Calculated properties

BaYCuS3 (Cmcm) by r²SCANh => ε_s 13.6
TiAgCuFr2Te4 (C222, #21) by DFT-PBEsol => lowest ω_opt(Γ) (< 0 if imaginary) 29.88 cm^-1
FeNiPd intermetallic (C2/m, #12) by DFT-r2SCAN => Fe 3d electron count per atom (filled states) 6.5, band center ε_3d − E_F of occupied Fe states -3.38 eV, Ni 3d electron count per atom (filled states) 8.8, band center ε_3d − E_F of occupied Ni states -2.03 eV, Pd 4d electron count per atom (filled states) 9.3, band center ε_4d − E_F of occupied Pd states -3.43 eV
Zr2PdAl, (110) film, about 11 Å thick, with Si for the outermost Al by DFT-PBEsol => electron work function 3.70 eV
Mg2Zn11 intermetallic (Pm-3, #200) by DFT-r2SCAN => electric field gradient V_zz at Mg 0.94 ×10²¹ V/m², asymmetry parameter of the electric field gradient at Mg 0.87, magnitude of C_Q(Mg) 4.50 MHz, highest zero-field quadrupole resonance frequency of the Mg nuclei 1.22 MHz
NbSe3 (P21/m) by B3LYP (remark: it relaxed far from the starting structure) => formation energy from the elements -0.71 eV/atom
MgMnRh4Ga2 (P4/mmm), (101) surface, ending in MgMn over 2 Rh by DFT-r2SCAN => electron work function 3.61 eV
ZnTe0.5625S0.4375–Cd0.5Zn0.5S heterointerface (substrate: ZnSe(001)) by HSE06+SOC => conduction band offset of the second layer with respect to the first layer -0.699 eV, valence band offset of the first layer with respect to the second layer 1.291 eV, calculated band gap E_g of the first layer 1.977 eV, calculated band gap E_g of the second layer 2.570 eV